| Crystal | Symmetry | System | Theory | Calculated E<sub>g</sub> [eV] |
|---|---|---|---|---|
| CdCu<sub>2</sub>SiSeS<sub>3</sub> | Cm | - | DD-RSH-CAM with spin-orbit coupling | 2.66 |
| Ag<sub>3</sub>Mg<sub>2</sub>Sr | P6/mmm | - | HSE12s | 0.00 |
| Hg3ZnSe2Te2 | P3m1 | - | TASK | 0.00 |
| AgBaN | C2/c | +1.2% axial strain in the [010] direction | PBE0 | 1.85 |
| InHg<sub>2</sub>AgS<sub>4</sub> | I-42m | +3% [001] uniaxial strain, lateral dimensions fixed | DFT (LDA) | 0.00 |
| UHg<sub>2</sub>Ag<sub>2</sub>S<sub>6</sub> | C2/m | - | DFT-HSE06 | 1.20 |
| Zn<sub>6</sub>CdTe<sub>7</sub> | R3m | - | DFT-HSE06 | 1.91 |
| rhombohedral PuNa₂KCl₆ | R3, No. 146 | - | r2SCAN+U | 2.05 |
| CdPb<sub>3</sub>SeTe<sub>3</sub>(010) surface | Amm2 | slab thickness = 8.8 Å | HISS | 1.65 |
| SrSnS2 | R-3m | - | GW (G0W0@PBE) | 1.98 |
| Sn<sub>3</sub>K<sub>2</sub>Cl<sub>8</sub> | C2/m | - | DFT-HSE06 | 3.75 |
| Pd<sub>2</sub>Hf<sub>2</sub>Ge | P4/mbm | - | DFT-r2SCAN | 0.00 |
| L12 CrNi3 | Pm-3m | - | DFT-r2SCAN | 0.00 |
| LiCNS | Pnma | - | N12-SX | 4.91 |
| silver(II) triflate | P-1 | - | GW (G0W0@r2SCAN) | 2.30 |
| Zn<sub>2</sub>Au<sub>2</sub>Ba<sub>3</sub>As<sub>4</sub> | P-3m1 | - | DFT-HSE06 | 0.00 |